Calculated properties

At the r²SCAN+rVV10 level, Rb6InP3S14 [C2/c] shows a mean Bader charge on rubidium atoms of 0.83 e, a mean Bader charge on indium atoms of 1.42 e, a mean Bader charge on phosphorus atoms of 1.67 e and a mean Bader charge on sulfur atoms of -0.82 e.

At the r²SCAN+rVV10 level, SeS2 [P1] shows a mean Bader charge on selenium atoms of 0.11 e and a mean Bader charge on sulfur atoms of -0.06 e.

At the r²SCAN level, fergusonite-type EuNbO4 shows a mean Bader charge on europium atoms of 2.18 e, a mean Bader charge on niobium atoms of 2.79 e and a mean Bader charge on oxygen atoms of -1.24 e.

At the r²SCAN level, TiPdZnAl [F-43m] shows a mean Bader charge on titanium atoms of 1.37 e, a mean Bader charge on palladium atoms of -1.93 e, a mean Bader charge on zinc atoms of -0.71 e and a mean Bader charge on aluminum atoms of 1.27 e.

At the r²SCAN level, Ti2Mo2Rh [I4/mmm] shows a mean Bader charge on titanium atoms of 1.31 e, a mean Bader charge on molybdenum atoms of -0.54 e and a mean Bader charge on rhodium atoms of -1.54 e.

According to r²SCAN, Rh2CuBi [Fm-3m] has a mean Bader charge on rhodium atoms of -0.39 e, a mean Bader charge on copper atoms of 0.19 e and a mean Bader charge on bismuth atoms of 0.60 e.

At the r²SCAN level, YMg2Ga [P4/mmm] shows a mean Bader charge on yttrium atoms of 1.28 e, a mean Bader charge on magnesium atoms of 0.55 e and a mean Bader charge on gallium atoms of -2.39 e.

According to r²SCAN, BaNb2O6 [Pmma] has a mean Bader charge on barium atoms of 1.69 e, a mean Bader charge on niobium atoms of 2.90 e and a mean Bader charge on oxygen atoms of -1.25 e.

According to r²SCAN, MgAg6Zn12 [R-3m] has a mean Bader charge on magnesium atoms of 1.58 e, a mean Bader charge on silver atoms of -0.38 e and a mean Bader charge on zinc atoms of 0.06 e.

According to r²SCAN, Sr6ZnNb2O12 [C2/m] has a mean Bader charge on strontium atoms of 1.60 e, a mean Bader charge on zinc atoms of 1.36 e, a mean Bader charge on niobium atoms of 2.82 e and a mean Bader charge on oxygen atoms of -1.38 e.

According to r²SCAN, Fe2Pt2Cu [C2/m] has a mean Bader charge on iron atoms of 0.72 e, a mean Bader charge on platinum atoms of -0.82 e and a mean Bader charge on copper atoms of 0.19 e.

At the r²SCAN level, La6Co3In [P21/m] shows a mean Bader charge on lanthanum atoms of 0.98 e, a mean Bader charge on cobalt atoms of -1.49 e and a mean Bader charge on indium atoms of -1.39 e.

At the r²SCAN level, SrCu3Al2 [Cmcm] shows a mean Bader charge on strontium atoms of 1.37 e, a mean Bader charge on copper atoms of -1.29 e and a mean Bader charge on aluminum atoms of 1.25 e.

According to r²SCAN, CeEuAgSi3 [Fmmm] has a mean Bader charge on cerium atoms of 1.45 e, a mean Bader charge on europium atoms of 1.34 e, a mean Bader charge on silver atoms of -0.76 e and a mean Bader charge on silicon atoms of -0.68 e.

According to r²SCAN, YHfNi2 [P4/mmm] has a mean Bader charge on yttrium atoms of 1.48 e, a mean Bader charge on hafnium atoms of 1.44 e and a mean Bader charge on nickel atoms of -1.46 e.

According to r²SCAN, Sr3ScTi2O9 [P-3m1] has a mean Bader charge on strontium atoms of 1.64 e, a mean Bader charge on scandium atoms of 2.08 e, a mean Bader charge on titanium atoms of 2.34 e and a mean Bader charge on oxygen atoms of -1.30 e.

At the r²SCAN level, VRhAs [Pnma] shows a mean Bader charge on vanadium atoms of 1.15 e, a mean Bader charge on rhodium atoms of -0.58 e and a mean Bader charge on arsenic atoms of -0.57 e.

At the r²SCAN level, CuMn5S8 [F-43m] shows a mean Bader charge on copper atoms of 0.63 e, a mean Bader charge on manganese atoms of 1.32 e and a mean Bader charge on sulfur atoms of -0.90 e.

At the r²SCAN+U level, Rb2NaCeF6 [I4/m] shows a mean Bader charge on rubidium atoms of 0.90 e, a mean Bader charge on sodium atoms of 0.90 e, a mean Bader charge on cerium atoms of 2.27 e and a mean Bader charge on fluorine atoms of -0.83 e.

At the r²SCAN+rVV10 level, K2Ac2US6 [C2/m] shows a mean Bader charge on potassium atoms of 0.82 e, a mean Bader charge on actinium atoms of 2.06 e, a mean Bader charge on uranium atoms of 2.15 e and a mean Bader charge on sulfur atoms of -1.32 e.

According to r²SCAN, Ni3B [Pnma] has a mean Bader charge on nickel atoms of 0.08 e and a mean Bader charge on boron atoms of -0.23 e.

At the r²SCAN level, Sr2Pd3Zn6 [P-62m] shows a mean Bader charge on strontium atoms of 1.38 e, a mean Bader charge on palladium atoms of -0.99 e and a mean Bader charge on zinc atoms of 0.04 e.

At the r²SCAN level, Sc2Co3Rh [P63/mmc] shows a mean Bader charge on scandium atoms of 1.52 e, a mean Bader charge on cobalt atoms of -0.56 e and a mean Bader charge on rhodium atoms of -1.36 e.

At the r²SCAN level, BaRu2Ge2 [I4/mmm] shows a mean Bader charge on barium atoms of 1.31 e, a mean Bader charge on ruthenium atoms of -0.48 e and a mean Bader charge on germanium atoms of -0.18 e.

According to r²SCAN, CaGa4Al [P6/mmm] has a mean Bader charge on calcium atoms of 1.34 e, a mean Bader charge on gallium atoms of -0.48 e and a mean Bader charge on aluminum atoms of 0.57 e.

At the r²SCAN+U level, Li2CuCdCl6 [C2/c] shows a mean Bader charge on lithium atoms of 0.90 e, a mean Bader charge on copper atoms of 1.06 e, a mean Bader charge on cadmium atoms of 1.24 e and a mean Bader charge on chlorine atoms of -0.68 e.

At the r²SCAN level, Li4ZnSe3 [Cc] shows a mean Bader charge on lithium atoms of 0.88 e, a mean Bader charge on zinc atoms of 0.78 e and a mean Bader charge on selenium atoms of -1.44 e.

According to r²SCAN+rVV10, Tl3Bi3PaS8 [R-3m] has a mean Bader charge on thallium atoms of 0.62 e, a mean Bader charge on bismuth atoms of 1.36 e, a mean Bader charge on protactinium atoms of 2.22 e and a mean Bader charge on sulfur atoms of -1.02 e.

According to r²SCAN, Sc3Cu2In3 [P-62m] has a mean Bader charge on scandium atoms of 1.50 e, a mean Bader charge on copper atoms of -1.21 e and a mean Bader charge on indium atoms of -0.69 e.

According to r²SCAN, Zr4TiAg [P4/mmm] has a mean Bader charge on zirconium atoms of 0.31 e, a mean Bader charge on titanium atoms of -0.03 e and a mean Bader charge on silver atoms of -1.20 e.

At the r²SCAN level, ScPt4Al3 [R-3m] shows a mean Bader charge on scandium atoms of 1.72 e, a mean Bader charge on platinum atoms of -2.03 e and a mean Bader charge on aluminum atoms of 2.13 e.

At the r²SCAN level, Ti3SiCN [P-3m1] shows a mean Bader charge on titanium atoms of 1.61 e, a mean Bader charge on silicon atoms of -1.10 e, a mean Bader charge on carbon atoms of -1.90 e and a mean Bader charge on nitrogen atoms of -1.84 e.